Computed values

NbTeI3 (P2/c), temperature: 600, bands: hse06, carriers: electrons, doping: 19 by strained cells' stresses (r2SCAN+rVV10) -> longitudinal modulus used as AMSET input 25 GPa
Te7S2 (C2), temperature: 300, bands: hse06, carriers: holes, doping: 19 by strained cells' stresses (r2SCAN+rVV10) -> longitudinal modulus used as AMSET input 32 GPa
Ag2AlBTe4 (I-4), temperature: 900, bands: hse06, carriers: electrons, doping: 19 by strained cells' stresses (r2SCAN) -> longitudinal modulus used as AMSET input 81 GPa
MoO3 (Pc), temperature: 900, bands: hse06, carriers: electrons, doping: 19 by strained cells' stresses (r2SCAN) -> longitudinal modulus used as AMSET input 77 GPa
MgAl2GeN4 (Pmn21), temperature: 300, bands: hse06, carriers: holes, doping: 19 by strained cells' stresses (r2SCAN) -> longitudinal modulus used as AMSET input 332 GPa
RbGaP2 (P21), temperature: 900, bands: hse06, carriers: holes, doping: 19 by strained cells' stresses (r2SCAN) -> longitudinal modulus used as AMSET input 62 GPa
SiS2 (P21/c) by strained cells' stresses (r2SCAN+rVV10) -> longitudinal modulus used as AMSET input 35 GPa